DFT results

formula; space group; theory; result
spinel Al2CdS4; -; r2SCAN meta-GGA; "cell volume V 1093 Å³; number of atoms in the cell 56"
tetragonal perovskite O3RuSr; I4/mcm; DFT (PBE); "cell volume V 248.7 Å³; number of atoms in the cell 20"
BaMnAu2; P4/mmm; DFT (PBEsol); "cell volume V 87.28 Å³; number of atoms in the cell 4"
Hg8Mg2S9Se; P-4m2; r2SCAN+rVV10; "cell volume V (20 atoms) 505.0 Å³; volume per atom 25.25 Å³"
O5Ti2Y; Pmn2_1; r2SCAN+U; "cell volume V 204.5 Å³; number of atoms in the cell 16"
GePt2SbSr; P2_1/m; r2SCAN meta-GGA; "cell volume V 215.0 Å³; number of formula units Z 2"
AsCd2P2Pb2Sb; C2; DFT-LDA; "cell volume V 460.4 Å³; number of atoms in the cell 16"
AgBa2CuF2Te2; P-4m2; DFT-LDA; "cell volume V 178.0 Å³; number of formula units Z 1; volume per atom 22.25 Å³"